DFT results

Sb2SiS5 (space group Cc) / r²SCAN+rVV10 / conventional cell volume (Z = 4) 890.6 Å³